DFT results

crystal & symmetry & theory & spectral width of the hyperbolic regime [eV] & average interband ε₂ between 800 and 2500 nm \\
\hline
AcMg2Au & Cmcm & DFT (r2SCAN) & 0.00 & 36 \\
Ni2Cu5Ga & Pbam & DFT (r2SCAN) & 0.00 & 58 \\
Sc2ZnIn5 & Amm2 & DFT (r2SCAN) & 0.00 & 54 \\
Er5Pt2Bi & I4/mcm & DFT (r2SCAN) & 0.00 & 34 \\
ScZr2P & Cmcm & DFT (r2SCAN) & 0.00 & 27 \\
La2NiGa10 & I4/mmm & DFT (r2SCAN) & 0.00 & 44 \\
Fe2Rh3 & I4/mmm & DFT (r2SCAN) & 0.00 & 38 \\
Y3ScPd4 & Pmmm & DFT (r2SCAN) & 0.00 & 12 \\
SrYZn4 & P6/mmm & DFT (r2SCAN) & 0.00 & 26 \\
Mg2Cu4Ga3 & Cmce & DFT (r2SCAN) & 0.00 & 49 \\
Zr2TiN2 & C2/m & DFT (r2SCAN) & 0.00 & 34 \\
CaYSi3 & Cmcm & DFT (r2SCAN) & 0.00 & 35 \\